Calculated properties

BaSb2O6 [P-31m, #162] by evGW0 from PBE => minimum direct band gap (evGW0) 5.85 eV